Simulation summary

- FSe (space group P1): r2SCAN+rVV10 nearest neighbours (Se–F) 1.72 Å, nearest neighbours (Se–Se) 2.30 Å
- Cu3F7Zn (space group R3m): r2SCAN+U net moment 0.2 μB/atom
- BaMg2S2Se (space group Immm), ε_[001] = +1.5%, uniaxial: DFT (PBEsol) static permittivity 15
- Cl4Cs2F2Ta (space group C2/m): r2SCAN+rVV10 Neel temperature 8.2 K, mean field temperature 15 K, Curie Weiss temperature -15 K, magnon bandwidth 7.9 meV, fastest magnon speed 6.2 km/s, slowest magnon speed 0.62 km/s
- BiCu2KS3 (space group P-1): r2SCAN meta-GGA energy of formation -0.6 eV/atom
- AgCu3S3 (space group R-3): r2SCAN meta-GGA electrons per atom (filled shells, Ag 4d) 9.8, band centre from the Fermi level (filled shells, Ag 4d) -3.64 eV, electrons per atom (filled shells, Cu 3d) 9.6, band centre from the Fermi level (filled shells, Cu 3d) -2.55 eV, electrons per atom (filled shells, S 3p) 4.9, band centre from the Fermi level (filled shells, S 3p) -3.81 eV
- Ba3La3NbO18Ti4 (space group R3m): r2SCAN meta-GGA distance to the next valence band 0.00 eV
- Na3Ca2AuO6 (space group C2/m): r2SCAN meta-GGA energy of formation -1.8 eV/atom
- P4Sr3Zn2 (space group C2/m): r2SCAN+rVV10 density 4.22 g/cm³, energy above competing phases -2 meV/atom, cohesive energy 3.63 eV/atom
- Sc2Te (space group Pnma): r2SCAN meta-GGA mean ε2 of the transitions between bands from 800 to 2500 nm 26.6, mean absorption of a small sphere in water from 700 to 1350 nm 7.8 μm² per μm³, mean absorption of a small sphere in water from 400 to 700 nm 18.9 μm² per μm³
- IrMnRuSi (space group F-43m): r2SCAN meta-GGA mean Bader basin volume (Mn) 8.9 Å³, mean Bader basin volume (Ru) 15.2 Å³, mean Bader basin volume (Ir) 18.0 Å³, mean Bader basin volume (Si) 10.1 Å³
- InKSe3Zn (space group P21/m): r2SCAN+rVV10 field gradient Vzz (K) -0.40 ×10²¹ V/m², field gradient's asymmetry (K) 0.46, quadrupole coupling size (K) 0.587 MHz, highest NQR line (K) 0.304 MHz, field gradient Vzz (Zn) -1.25 ×10²¹ V/m², field gradient's asymmetry (Zn) 0.76
- AgCuZr6 (space group I4/mmm): r2SCAN meta-GGA (remark: metallic, and in good metals electrons carry most of the heat) bulk over shear modulus 2.31, longitudinal sound speed 4.82 km/s, transverse sound speed 2.53 km/s, mean sound speed 2.83 km/s, Debye temperature 305 K, minimum lattice thermal conductivity 0.72 W/(m K)
- InRu4Zr3(01-12) slab (space group R-3m), top layer a half-occupied layer of Zr, then 2 Ru: r2SCAN meta-GGA tensile surface stress averaged over directions 1.3 N/m
- kesterite CZTSe (space group I-4), at 4.5 GPa: r2SCAN meta-GGA change in volume -5.864 %
- Ag2CdGeSe2Te2 (space group C2), cadmium-site lithium: r2SCAN+rVV10 with HSE06 band edges transition level above valence band (0/-1) 0.05 eV, transition level below conduction band (0/-1) 0.74 eV